DFT results

Calculations on CaLaO4 in Cm with AM05 (remark: doubtful: it includes the strain energy of another functional's geometry) yield an E_f of -2.42 eV per atom.
With r2SCAN, we obtain for LaAsS in Pnma a percent a-axis strain at 1% volumetric strain of 0.37, a relative change in lattice constant b (%) for a volume expansion of 1% of 0.28 and a percentage lattice strain Δc/c at 1% volume dilatation of 0.34.
With r2SCAN, we obtain for CuHg2BS4 in I-4 a B/G ratio of 2.72, a longitudinal wave speed cL of 4.30 km/s, a vt of 2.13 km/s, an average sound velocity of 2.40 km/s, a Debye temperature (ΘD) of 266 K and a minimum lattice contribution to the thermal conductivity of 0.66 W/(m·K).
Calculations on Ti3GeO in Cmcm with r2SCAN yield a ΔSC of 0.15 meV, a relative width of the superconducting gap distribution of 72 %, a London penetration length of 81 nm, a coherence length ξ of 290 nm, a phonon-enhanced Sommerfeld coefficient of 8.2 mJ/(K² mol of formula units) and a DOS at EF summed over both spin channels of 0.48 per eV per atom.
Calculations on Li2NiSnO4 in I-4m2 with HSE06 yield a calculated energy band gap of 3.54 eV.
With HSE06, we obtain for N on As's site in TaRuAs in F-43m a (3-/4-) charge transition level above the VBM of 1.19 eV and a (3-/4-) charge transition level below the CBM of 0.14 eV.
Calculations on YCuSi in P-62m with PBEsol yield an E_f of -0.66 eV per atom.
With r2SCAN+U+rVV10, we obtain for the (113) surface of Mg4FeO5 in C2/m a specific surface energy of 1.18 J m-2.
With r2SCAN+rVV10, we obtain for ZrC(100) on a cubic TaN(100) substrate a work of interfacial separation of 1.80 J m-2, a minimum distance across the interface d_min of 2.01 Å and a ΔΦ (ZrC relative to TaN) of 0.977 eV.
Calculations on CsMg3ZnPAs2 in Pmm2 (-1.5% equibiaxial strain in (010), other strain components zero) with r2SCAN yield a calculated minimum direct band gap of 1.319 eV.
Calculations on perovskite CdVO3 in Pnma with r2SCAN+U yield an E_f of -2.02 eV per atom.
With r2SCAN, we obtain for zinc-blende GaAs in F-43m a largest principal value of the r2SCAN BTE lattice thermal conductivity tensor at 300 K of 44.30 W/(m·K).
Calculations on HgGe2Br4 in Cm with r2SCAN yield an Eg (r2SCAN, no SOC) of 2.01 eV.
With r2SCAN+rVV10, we obtain for Y4N2Te3 in C2/m a cell volume per atom of 26.0 Å3/atom.
Calculations on glassy Sb58Se29Te13 with r2SCAN with HSE06's shift (remark: a learned potential made the glass) yield an index of refraction at 1550 nm of 4.867.
Calculations on In2Te2S in Imm2 with r2SCAN and r2SCAN+rVV10 yield a na of 2.821, a refractive index for light polarized along the b axis of 2.880 and a refractive index for light polarized along the c axis of 2.665.